First-principles data

formula  symmetry  case  functional  remark  result
Na3VO2(HIO6)·5H2O  P-1  -  r²SCAN+rVV10  -  hole density of states mass 16 m_e; effective density of valence states at 300 K 1.7e+21 per cm³; distance to the next valence band 0.00 eV
Ga2BaO4  Ama2  holes in the valence band  HSE06 + spin-orbit coupling  -  Seebeck coefficient at 300 K (doping 1e+18 per cm³) 683 μV/K; Seebeck coefficient at 300 K (doping 1e+19 per cm³) 486 μV/K; Seebeck coefficient at 300 K (doping 1e+20 per cm³) 296 μV/K; Seebeck coefficient at 300 K (doping 1e+21 per cm³) 137 μV/K
Al11O15N  P1  holes in the valence band  r²SCAN + spin-orbit coupling  -  Seebeck coefficient at 900 K (doping 1e+18 per cm³) 810 μV/K; Seebeck coefficient at 900 K (doping 1e+19 per cm³) 612 μV/K; Seebeck coefficient at 900 K (doping 1e+20 per cm³) 414 μV/K; Seebeck coefficient at 900 K (doping 1e+21 per cm³) 217 μV/K
β-(AlxGa1−x)2O3 (x = 0.375)/β-AlInxGa1−xO3 (x = 0.25) heterojunction, (010) orientation, at the in-plane lattice constant of β-Al0.75Ga1.25O3  -  -  a dielectric-dependent hybrid + spin-orbit coupling  this method failed a lab check: barrier for holes  hole barrier from the first layer into the second 0.091 eV